{"compound": "Ti₅Cr", "space_group": "Cmmm", "method": "PBEsol", "unit cell volume [Å³]": 187.7, "number of formula units Z": 2}
{"compound": "AgIn₂AsS₂", "space_group": "I-4m2", "method": "r²SCAN", "unit cell volume [Å³]": 310.7, "number of formula units Z": 2, "volume per atom [Å³]": 25.89}
{"compound": "elpasolite Cs₂NaScF₆", "space_group": "Fm-3m", "method": "r²SCAN", "unit cell volume [Å³]": 684.0, "number of formula units Z": 4, "volume per atom [Å³]": 17.10}
{"compound": "SrNiAgZn", "space_group": "R3m", "method": "LDA", "unit cell volume (hexagonal axes, 12 atoms) [Å³]": 242.3}
{"compound": "rubidium tetrachloroaurate", "space_group": "C2/c", "method": "r2SCAN+D3", "unit cell volume [Å³]": 684.5, "number of formula units Z": 4, "volume per atom [Å³]": 28.52}
{"compound": "ZrIr₂Pt", "space_group": "P4/mmm", "method": "HSE06", "unit cell volume [Å³]": 61.83, "number of formula units Z": 1, "volume per atom [Å³]": 15.46}
{"compound": "NbAu", "space_group": "Cmme", "method": "SevenNet-l3i5 (machine-learned potential)", "remark": "doubtful: it relaxed to a cell whose proportions differ from the given one's by over 8%", "unit cell volume [Å³]": 144.6, "number of atoms in the cell": 8}
{"compound": "NaPbHfNbO₆", "space_group": "F-43m", "method": "r²SCAN", "unit cell volume (Z = 4) [Å³]": 527.4}